- (102) C7H6CuMo2N4O7 surface [P-1, No. 2], outermost layer O (out of OH), subsurface O, O, H (out of OH) and MoC3OH3, from the bulk band edges: r2SCAN+rVV10 surface ionization energy 6.76 eV
- (001) MoTe2O7 surface [P2_1/c, No. 14]: DFT (r2SCAN) surface ionization energy 7.59 eV
- (001) Nd3TaO7 surface [C222_1, No. 20], outermost layer O, subsurface O and NdTa, from the bulk band edges: hybrid DFT (HSE06) (remark: 4f levels left out) surface ionization energy 6.65 eV
- (10-1) Ca2ZrTiGe2O10 surface [P-1, No. 2], outermost layer Ca, subsurface O, from the bulk band edges: hybrid DFT (HSE06) surface ionization energy 7.31 eV